Simulation summary

crystal & space group & theory & result \\
\hline
MgBeS$_2$ & Pna2$_1$, no. 33 & r2SCAN+rVV10 & cell volume V (16 atoms) 289.0 Å³ \\
InGa$_3$O$_6$ & R32, no. 155 & GFN1-xTB (tight binding) & cell volume V (hexagonal axes) 660.6 Å³; number of formula units Z 6 \\
Rb$_3$Tl$_3$CaBr$_8$ & R$\bar{3}$m, no. 166 & r2SCAN+rVV10 & unit cell volume (hexagonal axes) 1785 Å³; number of formula units Z 3 \\
Sc$_3$TiN$_4$ & Cmmm, no. 65 & r2SCAN meta-GGA & conventional cell volume 172.5 Å³; number of atoms in the cell 16 \\
Sc$_5$SiSe$_4$S & C2/m, no. 12 & MACE-MPA-0 (machine-learned potential) & unit cell volume 476.3 Å³; number of formula units Z 2 \\
Sb3AlPAs3 & R3m & DFT-LDA & cell volume (hexagonal axes) 676.6 Å³; number of atoms in the cell 24 \\
La$_2$Te$_2$S & R$\bar{3}$m, no. 166 & SCAN+rVV10 & unit cell volume (hexagonal axes, Z = 3) 531.5 Å³ \\
Co$_3$NiSiGe & Pm, no. 6 & r2SCAN meta-GGA & unit cell volume 131.4 Å³; number of atoms in the cell 12; volume per atom 10.95 Å³ \\
La$_2$OSe$_2$ & Cmc2$_1$, no. 36 & r2SCAN meta-GGA & volume of the unit cell (Z = 4) 514.5 Å³; volume per atom 25.73 Å³ \\
TbNi2P2 & I4/mmm & SevenNet-0 (machine-learned potential) & volume of the unit cell 141.5 Å³; number of formula units Z 2 \\
Ca3RuS6 & R-3c & r2SCAN meta-GGA & cell volume V (hexagonal axes, Z = 6) 1325 Å³ \\
Rb$_3$VF$_6$ & P$\bar{1}$, no. 2 & r2SCAN+U & volume of the conventional unit cell 185.2 Å³; number of atoms in the cell 10 \\